Calculated properties

crystal	symmetry	method	result
CdHgRb2F6	No. 225	r2SCAN	E_above_hull 7 meV per atom; crystal binding energy relative to isolated atoms 3.27 eV atom⁻¹; crystal density 5.53 g cm⁻³; formation energy E_f calculated with spin–orbit coupling (SOC) -2.429 eV atom⁻¹
Ni15Ti4O24	P-3m1	HSE06	calculated bandgap 2.8 eV